Calculated properties

Sr₃SnH₂ (Cmcm, No. 63) by r2SCAN => volume of the unit cell 650.4 Å³, number of formula units Z 4
Li₂ZnGeS₄ (Ama2, No. 40) by SevenNet-l3i5+D3(BJ) (machine-learned potential) => conventional cell volume 620.3 Å³, number of atoms in the cell 32
CeTl (Cmcm, No. 63) by r2SCAN => unit cell volume (Z = 4) 257.4 Å³, volume per atom 32.18 Å³
NiCuAs6 (C2/m) by r2SCAN => unit cell volume (32 atoms) 604.2 Å³, volume per atom 18.88 Å³
SnI₂F₂ (I4/mmm, No. 139) by r2SCAN+rVV10 => volume of the unit cell 290.2 Å³, number of formula units Z 2, volume per atom 29.02 Å³
Sc₃Pt₂Cu₃ (P6̄2m, No. 189) by r2SCAN => unit cell volume 136.9 Å³, number of atoms in the cell 8
KOsCl6 (F-43m) by r2SCAN+rVV10 => unit cell volume 901.1 Å³, number of atoms in the cell 32, volume per atom 28.16 Å³
CrNi₂Ir (Pmma, No. 51) by r2SCAN => unit cell volume (8 atoms) 96.32 Å³
Na₃PtO₄ (P2/c, No. 13) by r2SCAN => unit cell volume 185.9 Å³, number of atoms in the cell 16
NaLiS (P4/nmm) by r2SCAN => conventional cell volume (Z = 2) 104.5 Å³
PtPd₂ (I4/mmm, No. 139) by SevenNet-0 (machine-learned potential) => unit cell volume (6 atoms) 93.23 Å³
Pd7Ni (Fm-3m) by EAM (force field) => volume of the unit cell (Z = 4) 460.2 Å³